Calculated properties

Q: What does DFT (r2SCAN) give for In2Li2SiS6 (space group #9)?
A: The elastic constant C44 is 17.2 GPa, the elastic constant C55 is 20.7 GPa, the elastic constant C66 is 19.8 GPa, the elastic constant C15 is -5.0 GPa, the elastic constant C25 is -0.8 GPa and the elastic constant C35 is -3.2 GPa.

Task: estimate the DFT (r2SCAN) result for kilchoanite (tricalcium disilicate).
Answer: elastic constant C11 134 GPa, elastic constant C12 61.2 GPa, elastic constant C13 60.8 GPa, elastic constant C22 169 GPa, elastic constant C23 64.4 GPa and elastic constant C33 154 GPa